DFT results

Y6ZnGe2S14 (space group P3)
functional: DFT-r2SCAN
remark: without LO-TO splitting
highest-frequency Γ mode without LO–TO splitting: 422 1/cm